Calculated properties

KCuS [P63/mmc]; r²SCAN+rVV10; volume of the conventional unit cell (Z = 2): 126.4 Å³
gold gallium silicide (Au6GaSi2) [P-62m, no. 189]; PET-OMat-S (machine-learned potential); volume of the conventional unit cell: 155.3 Å³; number of atoms in the cell: 9
intermetallic Mn6WFe [Amm2, no. 38]; DFT-PBEsol (remark: doubtful); volume of the conventional unit cell: 181.6 Å³; number of formula units Z: 2
calcium zirconium oxide (CaZrO3) [R-3c, no. 167]; MACE-MPA-0 (machine-learned potential); volume of the conventional unit cell (hexagonal axes): 408.9 Å³; number of atoms in the cell: 30
proustite (Ag3AsS3); PET-MAD-S 1.6 (machine-learned potential); volume of the conventional unit cell (hexagonal axes): 915.4 Å³; number of atoms in the cell: 42; volume per atom: 21.80 Å³
AgGaSTe [Aem2, no. 39]; DFT-PBE; volume of the conventional unit cell (Z = 8): 873.0 Å³
intermetallic MnNi2Zn [R-3m, no. 166]; MACE-MPA-0 (machine-learned potential) (remark: not the ground state); volume of the conventional unit cell (hexagonal axes, Z = 3): 146.2 Å³
VSiN2 [R-3m, no. 166]; DFT-r2SCAN; volume of the conventional unit cell (hexagonal axes): 101.4 Å³; number of atoms in the cell: 12; volume per atom: 8.450 Å³
lithium uranium sulfide (Li3US4) [P2/c, no. 13]; DFT-r2SCAN; volume of the conventional unit cell (Z = 2): 305.9 Å³
calcium gold antimonide (CaAu4Sb2) [R-3m, no. 166]; SOGGA; volume of the conventional unit cell (hexagonal axes, Z = 3): 441.7 Å³; volume per atom: 21.03 Å³
intermetallic CoNi3Ga [R-3m, no. 166]; DFT-r2SCAN; volume of the conventional unit cell (hexagonal axes): 333.0 Å³; number of atoms in the cell: 30
La2P4O8BrCl [I4/mmm]; DFT-PBEsol; volume of the conventional unit cell (32 atoms): 439.4 Å³; volume per atom: 13.73 Å³
NaLi3I4 [Pca21]; r²SCAN+rVV10; volume of the conventional unit cell: 1097 Å³; number of formula units Z: 4
GeSi3 [P3, no. 143]; GFN1-xTB (tight binding); volume of the conventional unit cell: 270.8 Å³; number of formula units Z: 3
zirconium titanium niobium nitride (ZrTiNbN3) [C2/c, no. 15]; SevenNet-0 (machine-learned potential); volume of the conventional unit cell: 265.4 Å³; number of formula units Z: 4
CaYCo2Ga [Imm2]; MS1; volume of the conventional unit cell (Z = 2): 184.2 Å³
MnFe8Co3Pd4 [P4mm]; DFT-PBEsol; volume of the conventional unit cell: 192.7 Å³; number of atoms in the cell: 16
cesium copper platinum chloride (CsCu2PtCl8) [R-3, no. 148]; r²SCAN+rVV10; volume of the conventional unit cell (hexagonal axes): 882.4 Å³; number of formula units Z: 3
HfZrFe4 [F-43m]; DFT-r2SCAN; volume of the conventional unit cell: 352.6 Å³; number of formula units Z: 4
iridium hafnium niobium oxide (IrHf2NbO8) [Cmm2, no. 35]; DFT (LDA); volume of the conventional unit cell (Z = 2): 278.0 Å³
CsGaH2 [Cmcm]; TM; volume of the conventional unit cell (Z = 4): 344.9 Å³
intermetallic Nb8Mo [I4/mmm, no. 139]; DFT-PBEsol; volume of the conventional unit cell (Z = 2): 309.9 Å³
intermetallic Nb6RuAu [Pm-3, no. 200]; mBEEF; volume of the conventional unit cell: 135.6 Å³; number of atoms in the cell: 8
Nb3AlCN [P-3m1, no. 164]; r²SCAN+SOC; volume of the conventional unit cell: 159.3 Å³; number of atoms in the cell: 12; volume per atom: 13.28 Å³